{"compound": "Ca3As2F", "space_group": "C2/c", "method": "r2SCAN", "cell volume (Z = 8) [Å³]": 1136, "volume per atom [Å³]": 23.66}
{"compound": "Li5NbO5", "space_group": "C2/m", "method": "CAM-B3LYP", "cell volume [Å³]": 210.4, "number of atoms in the cell": 22}